First-principles data

When CaI2 (calcium iodide) (P-3m1, No. 164) is calculated with DD-r²SCANH with spin-orbit coupling, the calculated VBM–CBM gap is 5.4 eV. Measurements on it find a band gap of 6.0 eV.
When CeN8Na4Np3 (R-3m, No. 166) is calculated with DFT (r2SCAN), the magnetic moment at the Ce site is 0.06 Bohr magnetons and the magnetic moment at the Np site is 1.73 Bohr magnetons.
We ran DFT (r2SCAN) on Be17Nb2 (R-3m, No. 166) and found that its elastic stiffness constant C11 is 358 GPa, its elastic stiffness constant C12 is 48.2 GPa, its elastic stiffness constant C13 is 25.2 GPa, its elastic stiffness constant C33 is 381 GPa, its elastic stiffness constant C44 is 160 GPa and its elastic stiffness constant C14 is -11.2 GPa.
When SSe4Zn5 (R3m, No. 160) is calculated with DFT (r2SCAN), the hole effective mass mh* in the (001) plane is 0.59 m_0 and the effective mass of holes in the c direction is 3.9 m_0.
We ran DFT (r2SCAN) on ClO8Pr3Si2 (C2/c, No. 15) (at 300 K) and found that its phonon frequency below which 50% of the heat is carried for a grain size of 100 nm is 67 1/cm and its phonon frequency below which 90% of the heat is carried for a grain size of 100 nm is 405 1/cm.
We ran r²SCAN+rVV10 on C7H13ClOPdS (P-1, No. 2) and found that its VB1–VB2 splitting is 0.18 eV.
When Cu3Ga2 (P-3m1, No. 164) is calculated with PET-MAD-S 1.6 (machine-learned potential), the lowest zone-centre optic mode frequency (negative when imaginary) is 77.06 1/cm.
We ran DFT (r2SCAN) on SrLa2Co (R3m) and found that its bulk modulus K is 22 GPa.
We ran DFT (PBEsol) on Mo5Nb2W5 (P2/m, No. 10) (1 + 1 superlattice) and found that its ΔEf is -0.1 eV per atom.
When amorphous SiZnOx (Si:Zn = 72:28) is calculated with r²SCAN+rVV10 (remark: a learned potential made the glass), the cv (harmonic, 100 K) is 0.261 J/g·K, the cv (harmonic, 150 K) is 0.389 J/g·K, the cv (harmonic, 200 K) is 0.494 J/g·K, the cv (harmonic, 250 K) is 0.580 J/g·K, the cv (harmonic, 300 K) is 0.651 J/g·K and the cv (harmonic, 400 K) is 0.757 J/g·K.
When Zn3Cr3O8 (R-3m) is calculated with r²SCAN+U, the modulus of rigidity is 71.9 GPa, the elastic modulus is 192 GPa, the Poisson's ratio ν is 0.33, the volumetric mass density is 5.50 g cm⁻³, the bulk modulus is 192 GPa and the Ranganathan–Ostoja-Starzewski anisotropy index is 0.67.
We ran MACE-MPA-0 (machine-learned potential) on BeLi2SiTe4 (I-42m, No. 121) and found that its ΔEf is -0.5 eV per atom.
When the ThO2(111) (Fm-3m)/CaCO3(0001) (R-3c) interface is calculated with r²SCAN+rVV10, the work of separation W_sep is 0.57 J/m2, the shortest distance across the interface is 2.27 Å and the dipole-induced potential shift at the interface is 0.39 eV.
We ran DFT (r2SCAN) on CaWO4 (Cmc21) and found that its average Bader volume of Ca is 12.3 Å3, its average Bader volume of W is 8.7 Å3 and its average Bader volume of O is 14.0 Å3.
We ran hybrid DFT (HSE06) on Cs3Br2F (Cmcm) and found that its calculated VBM–CBM gap is 5.1 eV.
We ran HISS on BBrCd2ClO3Rb (R3, No. 146) and found that its reciprocal of the direction-averaged inverse hole effective mass is 2.131 m_0, its Voigt–Reuss–Hill shear modulus is 9.47 GPa, its Young's modulus (Voigt–Reuss–Hill average) is 25.25 GPa, its maximum phonon frequency at Γ (simulation cell) is 1290 1/cm, its ΔE_mix vs. R32 RbCd2BO3Br2 and R32 RbCd2BO3Cl2 is -0.250 meV/atom and its Voigt-Reuss-Hill Poisson ratio ν_VRH is 0.333.